Computed values

Within r2SCAN+D4, (C4H4N2)(C2Cl2) in P-1 is found to have an E_f of 0.20 eV/atom.
YTeSe in P4/nmm was studied in optB86b-vdW, where its E_f equals -1.41 eV/atom.
calcite-type AlBO3 was studied in r2SCAN+rVV10, where its E_f equals -3.01 eV/atom.
Within PBE, ordered MnTe0.75S0.25 in R3m is found to have an E_f of -0.28 eV/atom.